Computed values

When GeSi3 in P-6m2, no. 187 is calculated with PET-MAD-S 1.6 (machine-learned potential), the conventional cell volume (8 atoms) is 166.2 Å³ and the volume per atom is 20.77 Å³.
When Ti2CN in P4/mmm, no. 123 is calculated with r²SCAN, the unit cell volume is 39.11 Å³ and the number of atoms in the cell is 4.
We ran r²SCAN on NaNb(BO3)2 in P-31c, no. 163 and found that its cell volume V (20 atoms) is 222.2 Å³ and its volume per atom is 11.11 Å³.
When HfCoSi in F-43m, no. 216 is calculated with PET-OMat-S (machine-learned potential), the unit-cell volume is 193.3 Å³ and the number of atoms in the cell is 12.
When LaOsC2 in Amm2 is calculated with r²SCAN, the unit cell volume is 123.5 Å³, the number of atoms in the cell is 8 and the volume per atom is 15.44 Å³.
When Lu6Si4O17 in P2/c is calculated with r²SCAN, the unit cell volume (54 atoms) is 686.3 Å³.
We ran rev-vdW-DF2 on Hf4TiS4Se6 in P3m1, no. 156 and found that its unit cell volume (15 atoms) is 346.0 Å³.
We ran r²SCAN on ZrNi2Zn3 in P6/mmm and found that its unit cell volume is 84.20 Å³ and its number of atoms in the cell is 6.
When BaCu2SiS4 in I-42m, no. 121 is calculated with LDA, the unit-cell volume is 316.2 Å³ and the number of formula units Z is 2.
When Mo3Cu in Pm-3n is calculated with r²SCAN, the cell volume V (Z = 2) is 117.2 Å³.
When Nb7Au in P4/mmm, no. 123 is calculated with r²SCAN, the unit cell volume is 143.3 Å³ and the number of formula units Z is 1.
When WRuIr2O8 in P2/m, no. 10 is calculated with PBE, the volume of the unit cell (Z = 1) is 133.0 Å³.
We ran rigid-ion Morse (force field) on SnSi3O8 in C2, no. 5 and found that its cell volume is 354.6 Å³ and its number of atoms in the cell is 24.
When LuAgO2 in P63/mmc, no. 194 is calculated with HSE06, the cell volume V is 127.3 Å³, the number of atoms in the cell is 8 and the volume per atom is 15.91 Å³.
When FeNiP6 in C2/m, no. 12 is calculated with r²SCAN, the cell volume V (Z = 4) is 462.1 Å³.
We ran optB88-vdW on Ti3Ag2Ga in P4/mmm and found that its cell volume (Z = 1) is 100.0 Å³ and its volume per atom is 16.67 Å³.